Simulation summary

DFT (r2SCAN) gives the (10-12) C1 Si1 surface (space group P63mc) (C termination above Si (out of C1 Si1), C, C, a half-occupied layer of Si, Si (out of C1 Si1), C1 Si1 (out of SiC2), C, C, 2 Si, Si (out of C1 Si1), 2 C, C, Si, 2 Si (out of Si2C) and C1 Si1) an E_vac − EF of 5.04 eV. Experimentally, C1 Si1 (phase not stated) has a work function of 4.4 eV.